DFT results

Ca4Al2Si2O11 (space group C2), at a temperature of 600 K; r²SCAN; median mean free path Λ of thermal energy carriers 2.2 nm; median speed of heat-carrying phonons 3.5 km/s; median lifetime of heat-carrying phonons 0.69 ps
monoclinic Ba2CoSi2O7, at a temperature of 300 K; r²SCAN+U; median mean free path Λ of thermal energy carriers 30 nm; median speed of heat-carrying phonons 2.5 km/s; median lifetime of heat-carrying phonons 10 ps
SnGe2As3 (space group C2/m), at a temperature of 600 K; r²SCAN+rVV10; median mean free path Λ of thermal energy carriers 40 nm; median speed of heat-carrying phonons 1.9 km/s; median lifetime of heat-carrying phonons 20 ps
Ba6Mg11F34 (space group P-1), at a temperature of 600 K; r²SCAN; median mean free path Λ of thermal energy carriers 9.7 nm; median speed of heat-carrying phonons 2.6 km/s; median lifetime of heat-carrying phonons 3.2 ps
CuPtO2 (space group Pmna), at 300 K; r²SCAN; median mean free path Λ of thermal energy carriers 200 nm; median speed of heat-carrying phonons 2.5 km/s; median lifetime of heat-carrying phonons 70 ps
Ti2InN (space group P63/mmc), at 600 K; r²SCAN; median mean free path Λ of thermal energy carriers 14 nm; median speed of heat-carrying phonons 3.0 km/s; median lifetime of heat-carrying phonons 5.7 ps
Sr4MgFe2O6S2 (space group P-4m2), at a temperature of 600 K; r²SCAN; median mean free path Λ of thermal energy carriers 11 nm; median speed of heat-carrying phonons 2.7 km/s; median lifetime of heat-carrying phonons 3.5 ps
Sr5P8 (space group C2/m), at a temperature of 600 K; r²SCAN+rVV10; median mean free path Λ of thermal energy carriers 14 nm; median speed of heat-carrying phonons 2.6 km/s; median lifetime of heat-carrying phonons 4.9 ps
CdBeSe2 (space group Cm), at a temperature of 600 K; r²SCAN; median mean free path Λ of thermal energy carriers 48 nm; median speed of heat-carrying phonons 2.1 km/s; median lifetime of heat-carrying phonons 22 ps
GaCr(BO3)2 (space group R-3), at a temperature of 600 K; r²SCAN+U; median mean free path Λ of thermal energy carriers 28 nm; median speed of heat-carrying phonons 4.8 km/s; median lifetime of heat-carrying phonons 5.3 ps
AgGeTeO6 (space group C2/c), at 300 K; r²SCAN; median mean free path Λ of thermal energy carriers 49 nm; median speed of heat-carrying phonons 2.8 km/s; median lifetime of heat-carrying phonons 17 ps
Cu2WSe4 (space group I-42m), at 300 K; r²SCAN+rVV10; median mean free path Λ of thermal energy carriers 50 nm; median speed of heat-carrying phonons 1.6 km/s; median lifetime of heat-carrying phonons 26 ps
CrTaO4 (space group I41md), at 600 K; r²SCAN+U; median mean free path Λ of thermal energy carriers 34 nm; median speed of heat-carrying phonons 3.2 km/s; median lifetime of heat-carrying phonons 8.5 ps
moganite (SiO2), at a temperature of 600 K; r²SCAN; median mean free path Λ of thermal energy carriers 2.5 nm; median speed of heat-carrying phonons 3.3 km/s; median lifetime of heat-carrying phonons 0.85 ps
Mg2B24C (space group P-4n2), at a temperature of 300 K; r²SCAN; median mean free path Λ of thermal energy carriers 38 nm; median speed of heat-carrying phonons 6.4 km/s; median lifetime of heat-carrying phonons 6.5 ps
NdP5 (space group P21/m), at 300 K; r²SCAN; median mean free path Λ of thermal energy carriers 65 nm; median speed of heat-carrying phonons 2.9 km/s; median lifetime of heat-carrying phonons 20 ps